Calculated properties

InBi₃S₆ (R3m), sulfur vacancy, Wyckoff position 3a at (0, 0, 0.41), chemical potentials most favourable to the defect / r2SCAN+rVV10 with HSE06 band edges / defect formation energy of the +2 charge state for E_F at the valence band edge: -1.01 eV
3C-SiC (F-43m), La on Si's site, in the growth that favours it most / r2SCAN with HSE06 band edges / defect formation energy of the 0 charge state for E_F at the valence band edge: 6.66 eV / defect formation energy of the -1 charge state for E_F at the valence band edge: 8.19 eV